{"compound": "spinel CdFe2O4", "space_group": "Fd-3m", "method": "revTPSS", "unit-cell volume [Å³]": 663.6, "number of atoms in the cell": 56}
{"compound": "K4NaAt5", "space_group": "R-3m", "method": "DFT-PBEsol", "volume of the conventional unit cell (hexagonal axes) [Å³]": 1322, "number of atoms in the cell": 30, "volume per atom [Å³]": 44.08}
{"compound": "C40 VSi2", "method": "DFT-PBEsol", "volume of the conventional unit cell [Å³]": 112.9, "number of atoms in the cell": 9, "volume per atom [Å³]": 12.54}
{"compound": "rhombohedral Ca1 Cl1 N1 Sr1", "space_group": "R3m", "method": "r2SCAN+rVV10", "unit cell volume (hexagonal axes) [Å³]": 247.3, "number of formula units Z": 3, "volume per atom [Å³]": 20.61}
{"compound": "tetragonal Mg1 O4 S1", "space_group": "I-4", "method": "DFT-PBEsol", "unit-cell volume (Z = 2) [Å³]": 207.4, "volume per atom [Å³]": 17.29}
{"compound": "rhombohedral Ba2AgAl intermetallic", "space_group": "R3m", "method": "DFT-r2SCAN", "volume of the unit cell (hexagonal axes) [Å³]": 519.8, "number of atoms in the cell": 12, "volume per atom [Å³]": 43.31}
{"compound": "tetragonal indium gallium nitride InGaN2", "space_group": "P-4m2", "method": "PET-OMat-S (machine-learned potential)", "conventional cell volume [Å³]": 55.25, "number of atoms in the cell": 4}
{"compound": "tetragonal ScMg2Sn intermetallic", "space_group": "I4/mmm", "method": "r2SCAN+rVV10", "cell volume V (8 atoms) [Å³]": 180.3}